Calculated properties

| Compound | Space group | Theory | Fermi-level density of states [per eV per atom] |
|---|---|---|---|
| Rh5NiMn6 | Immm | r2SCAN | 0.60 |
| PtRh2Sc5 | I4/mcm | r2SCAN | 0.89 |
| PdP3 | Im-3 | r2SCAN | 0.48 |
| RhMgAs | P4/nmm | r2SCAN | 0.49 |
| Ir3Sc2Si4 | Cmce | r2SCAN | 0.38 |
| Pt3Mg3Y2La | Amm2 | r2SCAN | 0.70 |
| Ga2Ba6O | P21/c | r2SCAN | 0.75 |
| Ga2CuPtCa | P4/nmm | r2SCAN | 0.41 |
| Cu2Si | Immm | r2SCAN | 0.26 |
| BiMgLa2 | P4/mmm | r²SCAN+rVV10 | 0.22 |
| RuMgBa2O6 | Fm-3m | r2SCAN | 0.56 |
| Fe4CaRbAs4 | P4/mmm | r2SCAN | 0.56 |
| In3Ir2Nb3 | P-62m | r2SCAN | 0.53 |
| LaSrBa2Se4 | P2/m | r²SCAN+rVV10 | 0.27 |
| Ca8PtZn2 | Cm | r2SCAN | 0.76 |
| Y2Ni3AgSi4 | P-4m2 | r2SCAN | 0.37 |